First-principles data

compound & space group & system & method & remark & result \\
\hline
MgLaB$_{12}$ & No. 123 & - & r2SCAN & - & unscreened plasma energy of free electrons 3.58 eV; least unscreened plasma energy over polarisations 3.18 eV; lowest plasmon 17.70 eV; sunlight absorbed by an opaque piece 65 %; daylight through a 10 nm film 65 %; width of hyperbolic range 0.00 eV \\
orthorhombic SiAs2 & Pbam & neutral Si vacancy, site 4h at 0.19 0.76 0.5, Si-rich & r2SCAN+rVV10 & ends as As on Si's site beside a vacancy of As & change of net moment 0.0 μB \\
HfCoGa & P-62m & - & r2SCAN & - & magnetisation 0.073 T; spin polarisation at Fermi level 0.0 % \\
Ta$_2$Lu$_2$O$_7$ & No. 227 & p-type conduction & r2SCAN with spin–orbit coupling & The undoped crystal's own electrons and holes change the coefficient by 10 μV/K or more up to 10²⁰ per cm³ at 300 K, up to 10²¹ at 600 K and up to 10²¹ at 900 K, and the second set's often at heavier doping and lower temperature too. Those values hang on the overlap, and on giving electrons and holes the same relaxation time. r2SCAN can close a real gap. HSE06 gives these bands no gap & Seebeck coefficient at 300 K (doping 1e+18 per cm³) 23 μV/K; Seebeck coefficient at 300 K (doping 1e+19 per cm³) 23 μV/K; Seebeck coefficient at 300 K (doping 1e+20 per cm³) 22 μV/K; Seebeck coefficient at 300 K (doping 1e+21 per cm³) 19 μV/K \\
ScCa$_2$NaTe$_4$ & No. 10 & - & r2SCAN+rVV10 & - & mean Bader charge (Na) 0.84 e; mean Bader charge (Ca) 1.46 e; mean Bader charge (Sc) 1.74 e; mean Bader charge (Te) -1.38 e \\
cubic LuPd(110) on tetragonal ZnGeP$_2$(110) & - & - & r2SCAN+rVV10 & - & shortest distance across 2.59 Å; interface dipole -1.24 eV \\
tetragonal TiGa$_3$(001) on hexagonal Nb$_4$AlC$_3$(0001) & - & - & r2SCAN+rVV10 & - & work of separation 4.24 J/m²; shortest distance across 2.68 Å; contact potential -0.26 eV \\
Mg$_2$Ca$_4$Sr$_5$ & No. 55 & - & r2SCAN & - & field gradient Vzz (Mg) 0.78 ×10²¹ V/m²; field gradient's asymmetry (Mg) 0.26; quadrupole coupling size (Mg) 3.75 MHz; highest NQR line (Mg) 1.11 MHz \\